| crystal | space group | system | theory | least direct gap by G0W0 from HSE06 with spin-orbit coupling [eV] | excess of the least direct gap over the band gap by G0W0 from HSE06 with spin-orbit coupling [eV] |
|---|---|---|---|---|---|
| thorium tellurite (Th(TeO3)2) | P21/c | start: HSE06 | G0W0@HSE06 (with r²SCAN's spin-orbit coupling added) | 5.97 | 0.05 |